| Formula | Method | Remark | Result |
|---|---|---|---|
| W0.52Zr0.48 amorphous alloy | r²SCAN | a learned potential made the glass | specific heat capacity in the harmonic approximation at 500 K 0.176 kJ/(kg K); specific heat capacity in the harmonic approximation at 600 K 0.177 kJ/(kg K) |
| amorphous lanthanum aluminum oxynitride (La0.66Al0.34O1.167N0.222) | r2SCAN+rVV10 | a learned potential made the glass | specific heat capacity in the harmonic approximation at 100 K 0.179 kJ/(kg K); specific heat capacity in the harmonic approximation at 150 K 0.256 kJ/(kg K); specific heat capacity in the harmonic approximation at 200 K 0.312 kJ/(kg K); specific heat capacity in the harmonic approximation at 250 K 0.352 kJ/(kg K); specific heat capacity in the harmonic approximation at 300 K 0.382 kJ/(kg K); specific heat capacity in the harmonic approximation at 400 K 0.419 kJ/(kg K) |